Formula  System  Theory  z$_{max}$ − z$_{min}$ of the atomic positions [Å]  Average nearest-neighbor outward relaxation at the defect site [Å]  Greatest distance moved by any host atom [Å]
Hf$_{2}$TiSe$_{4}$Te$_{2}$  neutral hafnium vacancy defect (Vac$_{Hf}$) (next to 3 Se and 3 Te) in a sheet, 27-atom simulation cell  r²SCAN  3.643  0.172  0.695